rhombohedral Li4Mg7Co2Ni12Cu4Bi16 (space group R-3m) was studied in r2SCAN, where its net magnetization equals 0.00 μ_B/atom.